When ordered Cd₀.₂₅Zn₀.₂₅Hg₀.₅S₀.₂₅Te₀.₇₅ in No. 38 is calculated with rev-vdW-DF2, the lowest zone-centre optic mode frequency (negative when imaginary) is -95.07 cm-1.